TiC (P63/mmc) was studied in r²SCAN, where its bulk modulus B$_{0}$ equals 252 GPa. In experiments on TiC (Fm-3m), the bulk modulus is 254 GPa.
Within r²SCAN, tantalum tungsten molybdenum phosphide (TaW$_{2}$Mo$_{3}$P$_{2}$) (I222, No. 23) is found to have a cell volume per atom of 14.8 A^3/atom.
Within GGA-PBE, the (100) facet of Al2 As1 Ga3 P4 (Imm2, No. 44) (d$_{slab}$ = 7.9 Å) is found to have a surface IP of 5.44 eV.
Within GGA-PBEsol, potassium copper gold sulfide (KCuAu$_{2}$S$_{2}$) (P2$_{1}$/m, No. 11) is found to have a static ε$_{r}$ of 11.1.
Pb at the Sb position (next to 3 Co and 1 Ni) in manganese cobalt nickel antimonide (Mn$_{2}$CoNiSb$_{2}$) (R3m, No. 160) (1-in-8 replacement) was studied in GGA-PBEsol, where its substitution energy equals 1.47 eV.
Within Boltzmann equation in r2SCAN, rubidium yttrium copper sulfide (RbY$_{2}$CuS$_{4}$) (Cmcm, No. 63) is found to have a mean κ$_{lat}$ at T = 300 K obtained by solving the phonon Boltzmann equation with r2SCAN force constants of 3.19 W/m·K.
Within r2SCAN, of the electrons alone, at long wavelengths, Sm2MoSiO8 (I-4) is found to have a n of 2.070 and a birefringence magnitude of 0.077.
Within r²SCAN, lanthanum aluminum bromide (La$_{2}$Al$_{3}$Br$_{15}$) (R32, No. 155) is found to have a mass density of 2.33 g/cm³, an E$_{compound}$ − E$_{competing}$ phases of 6 meV atom⁻¹ and a cohesive energy of the solid of 3.61 eV atom⁻¹.